Computed values

r²SCAN+D4 predicts that rhombohedral YTiCl7 (space group R3) has a volume of the unit cell (hexagonal axes) of 742.8 Å³ and a number of atoms in the cell of 27. r2SCAN meta-GGA gives rhombohedral Ta2Fe3Ga (space group R-3m) a unit cell volume (hexagonal axes, 18 atoms) of 246.6 Å³. r2SCAN meta-GGA predicts that orthorhombic Pt4Ni2CuAgAl8 (space group Imm2) has a unit-cell volume of 440.5 Å³ and a number of atoms in the cell of 32. r2SCAN meta-GGA gives hexagonal In5Sb3S (space group P63/mcm) a unit-cell volume (18 atoms) of 483.5 Å³. r2SCAN meta-GGA gives rhombohedral TiZrNbN2 (space group R3m) a unit-cell volume (hexagonal axes, 15 atoms) of 190.2 Å³. r²SCAN+U predicts that Sr2LaMn2O7 (space group I4mm) has a unit cell volume (Z = 2) of 300.7 Å³. SevenNet-0 (machine-learned potential) gives InGaAl2O6 (space group Cm) a unit cell volume of 219.4 Å³ and a number of formula units Z of 2. r2SCAN meta-GGA predicts that tetragonal MnPd6Bi (space group P4/mmm) has a conventional cell volume (Z = 1) of 128.3 Å³.